Simulation summary

At the r2SCAN level, orthorhombic Cu2GeSe4Sr in Ama2 shows an electron m* (∥ a) of 0.43 m0, an electron effective mass along [001] of 0.52 m0 and an electron effective mass along b of 1.2 m0. At the r2SCAN+rVV10 level, tetragonal C10H6Cl6HgN2 in P-4b2 shows a me* in the ab plane of 2.1 m0 and an electron effective mass along [001] of 2.5 m0.